Calculated properties

Crystal & Symmetry & Functional & Result \\
\hline
CuGa5S8 & P-42m & r2SCAN with spin–orbit coupling & spin-splitting energy ΔE (VB) 0.00 meV; CB spin splitting 0.00 meV \\
RhAsS4 & C2/m & r2SCAN with spin–orbit coupling & spin-splitting energy ΔE (VB) 0.00 meV; k-linear spin-splitting coefficient of the valence band 0.00 eV Å; CB spin splitting 0.00 meV; spin-splitting strength α in the conduction band 0.00 eV Å \\